Task: estimate the r2SCAN result for Fe5MnV6 (Immm, #71).
Answer: field gradient Vzz (Mn) -0.15 ×10²¹ V/m², field gradient's asymmetry (Mn) 0.20, quadrupole coupling size (Mn) 1.16 MHz and highest NQR line (Mn) 0.346 MHz

Task: estimate the r2SCAN result for AgMg4Zn (I422, #97).
Answer: field gradient Vzz (Mg) 1.03 ×10²¹ V/m², field gradient's asymmetry (Mg) 0.87, quadrupole coupling size (Mg) 4.96 MHz, highest NQR line (Mg) 1.34 MHz, field gradient Vzz (Ag) -5.48 ×10²¹ V/m² and field gradient's asymmetry (Ag) 0.00

Task: estimate the r2SCAN result for AcAgGe2Li (I-4m2, #119).
Answer: field gradient Vzz (Ag) -2.87 ×10²¹ V/m², field gradient's asymmetry (Ag) 0.00, field gradient Vzz (Ge) 7.22 ×10²¹ V/m², field gradient's asymmetry (Ge) 0.96, quadrupole coupling size (Ge) 34.2 MHz and highest NQR line (Ge) 5.26 MHz

Q: What does r2SCAN give for CeEuNi2Sn4 (Amm2, #38)?
A: The field gradient Vzz (Eu) is 5.23 ×10²¹ V/m², the field gradient's asymmetry (Eu) is 0.29, the quadrupole coupling size (Eu) is 114 MHz and the highest NQR line (Eu) is 33.7 MHz.

Task: estimate the r2SCAN result for ordered LiTa0.75Nb0.25O3 (R3, #146).
Answer: field gradient Vzz (Nb) 1.61 ×10²¹ V/m², field gradient's asymmetry (Nb) 0.00, quadrupole coupling size (Nb) 12.5 MHz and highest NQR line (Nb) 2.08 MHz

Q: What does r²SCAN+rVV10 give for Na2Se3Tl2 (C2/m, #12)?
A: The field gradient Vzz (Na) is 1.11 ×10²¹ V/m², the field gradient's asymmetry (Na) is 0.02, the quadrupole coupling size (Na) is 2.80 MHz, the highest NQR line (Na) is 1.40 MHz, the field gradient Vzz (Tl) is -22.0 ×10²¹ V/m² and the field gradient's asymmetry (Tl) is 0.24.

Task: estimate the r2SCAN result for CeCuAl (P-62m).
Answer: field gradient Vzz (Al) 0.70 ×10²¹ V/m², field gradient's asymmetry (Al) 0.52, quadrupole coupling size (Al) 2.48 MHz and highest NQR line (Al) 0.710 MHz

Q: What does r²SCAN+rVV10 give for K3AgPu2Se6 (C2/m)?
A: The field gradient Vzz (Ag) is 1.94 ×10²¹ V/m² and the field gradient's asymmetry (Ag) is 0.16.